Computed values

crystal, symmetry, system, theory, remark, result
Ag5Sb3, "Cmmm, #65", -, DFT-r2SCAN, -, interband part of Im ε(ω) at a photon energy of 0.5 eV 76; interband part of Im ε(ω) at a photon energy of 0.75 eV 50; interband part of Im ε(ω) at a photon energy of 1 eV 49; interband part of Im ε(ω) at a photon energy of 1.25 eV 44; interband part of Im ε(ω) at a photon energy of 1.5 eV 31; interband part of Im ε(ω) at a photon energy of 2 eV 18
VTi2O5, "C2/c, #15", -, r2SCAN+U shifted to the HSE06 gap, -, zero-frequency electronic refractive index 2.88; electronic contribution to the dielectric constant 8.29; n at 589 nm 2.22; optical birefringence (λ → ∞) 0.510; optical birefringence at 589 nm 0.707; photon energy at which the direct absorption coefficient reaches 1 μm⁻¹ 1.27 eV
TlNa3K2O4, "Pnnm, #58", -, r2SCAN shifted to the HSE06 gap, -, photon energy at which the direct absorption coefficient reaches 1 μm⁻¹ 2.79 eV; computed energy difference ΔE (absorption onset minus band gap) 0.03 eV; photon energy at which the direct absorption coefficient reaches 10 μm⁻¹ 3.26 eV; α at 589 nm (direct transitions only) 0.00 per μm; ideal PCE at 0.5 μm absorber thickness (direct transitions only) 7.3 %
ordered Zr1.5Ti0.5Ga, "Cmmm, #65", -, DFT-r2SCAN, -, minimum Zr–Ga interatomic distance 2.84 Å; minimum Zr–Ti interatomic distance 2.89 Å
C24H22N4O6, P-1, -, r2SCAN+rVV10, -, electron band mass 4.40 m_0
P63mc MgTe(10-10)/Fm-3m SrO(100) heterojunction, -, -, r2SCAN+rVV10 with HSE06 band edges, -, valence band discontinuity ΔEv (positive if higher in MgTe) 1.58 eV; conduction band discontinuity ΔEc (positive if higher in MgTe) -0.08 eV
InMgF6, "Fm-3m, #225", -, DFT-r2SCAN, -, F atomic magnetic moment μ(F) 0.16 μ_B
bismuth indate (BiInO3), "R-3, #148", at 300 K, DFT-r2SCAN, -, ω at 50% κph accumulation 43 cm⁻¹; ω at 90% κph accumulation 231 cm⁻¹
Hg3GeO4, "P1, #1", +1.5% biaxial strain in the (100) plane, r2SCAN+D3(BJ), -, "total energy per atom referenced to zero strain 2.003 meV per atom; average in-plane normal stress (+ tensile, − compressive) 1.449 GPa"
NbGaSr2O6, "I4/m, #87", Ti on the Nb site, r2SCAN with HSE06 band edges, -, full width at half maximum of the emission band at 300 K for electron capture at charge 0 0.62 eV
potassium scandium molybdate (KScMo2O8), "P-3m1, #164", -, DFT-r2SCAN, -, bulk modulus K 36 GPa
molybdenite (molybdenum disulphide), "P63/mmc, #194", "neutral S vacancy defect, S-rich", r2SCAN+rVV10, -, formation energy before geometry optimization 3.27 eV; net moment change 0.0 μ_B
NiFe2(PO4)2, P21, -, r2SCAN+U, -, elastic stiffness constant C11 169 GPa; elastic stiffness constant C12 63.7 GPa; elastic stiffness constant C13 76.2 GPa; elastic stiffness constant C22 204 GPa; elastic stiffness constant C23 76.0 GPa; elastic stiffness constant C33 153 GPa
SnCrLaCaO6, "Pc, #7", -, r2SCAN+U, -, Curie temperature TC 9.3 K; mean-field ordering temperature 12 K; Curie–Weiss temperature 12 K; energy width of the spin-wave spectrum 3.3 meV; spin-wave stiffness constant D 9.9 meV Å²; exchange stiffness constant 0.10 pJ/m
lanthanum indate (LaInO3), "Imma, #74", -, DFT-HSE06, -, computed direct band gap 4.25 eV; computed fundamental gap including spin–orbit effects 4.23 eV
IrIn2Ga, I41/amd, -, r2SCAN shifted to the HSE06 gap, -, refractive index for 589 nm light polarised normal to the c axis 3.35; index of refraction along c at a wavelength of 589 nm 3.67
SrIn2P2, P63/mmc, holes, HSE06+SOC, -, max. power factor/τ (T = 300 K) 3.1 ×10¹⁰ W/(m K² s); max. power factor/τ (T = 600 K) 7.7 ×10¹⁰ W/(m K² s); max. power factor/τ (T = 900 K) 12 ×10¹⁰ W/(m K² s)
KAlW2O8, P-3m1, -, DFT-r2SCAN, -, density-of-states mass of conduction electrons 16 m_0; conduction-band effective DOS at 300 K 1.6e+21 cm⁻³; energy separation to the next conduction band 0.00 eV; hole effective mass 2.9 m_0; density of states effective mass of holes 8.9 m_0; 300 K effective density of valence-band states NV 6.6e+20 cm⁻³
ordered Al0.5Ga0.5Se, "Cm, #8", -, rVV10, -, directionally averaged hole effective mass (harmonic mean) 0.244 m_0
Al3Ga3N5P, "Pmm2, #25", -, SevenNet-0 (machine-learned potential), without LO-TO splitting, highest Γ-point phonon frequency 675 cm⁻¹
BaBS3, "P21/c, #14", -, G0W0 with the Bethe-Salpeter equation (from r2SCAN), -, lowest direct exciton energy (G0W0+BSE) 3.30 eV; computed binding energy of the exciton associated with the optical gap 1.23 eV
AuRu2O3F6, Cm, -, DFT-r2SCAN, -, ρ 5.34 g/cm^3
C6H6BFO2, "P21/c, #14", +2% biaxial strain in the (010) plane, r2SCAN+D3(BJ), -, computed band-gap energy 4.10 eV
Ni5Rh4Fe4, "P-1, #2", -, DFT-r2SCAN, -, a 3.704 Å; unit cell dimension b 6.806 Å; c 6.806 Å